PBEsol run on rhombohedral barium titanate finished: conventional cell volume (hexagonal axes) = 190.4 Å³, number of atoms in the cell = 15, volume per atom = 12.70 Å³